| Compound | Space group | System | Functional | Remark | Result | experiment |
|---|---|---|---|---|---|---|
| Al4BAs5 | I-4, tetragonal | - | r²SCAN | - | optical dielectric constant calculated with r2SCAN 9.02 | - |
| HfTaSe | P4/mmm, tetragonal | - | r2SCAN+rVV10 | - | atomic volume 20.0 Å³ per atom | - |
| theta-aluminum(III) oxide | - | (100)-oriented surface, 11.5 Å thick film | rigid-ion Morse (force field) | - | surface energy 1.72 J m-2 | Al2O3 (phase not stated): mean surface energy = 0.905 J/m² (face) |
| Bi2Po | P-3m1 | - | r²SCAN | - | net magnetization 0.00 μB per atom | - |
| BaCaPCl | R3m | - | evGW0 | - | calculated band gap 2.76 eV | - |
| PtCu3 | P-6m2, hexagonal | - | RPBE | - | atomic volume 13.6 Å³ per atom | - |
| Rb2CdHgF6 | Fm-3m, cubic | - | RPBE | - | θ_D from elastic constants 242.2 K | - |
| hcp elemental magnesium | - | ε_biax = +0.5% in the (0001) plane | r²SCAN | doubtful | average Fermi velocity 9.240 10⁵ m/s | - |